Calculated properties

Q: What does RPA@r2SCAN give for tetragonal CuAgB2S4 (space group I-4)?
A: The formation enthalpy is -0.47 eV per atom.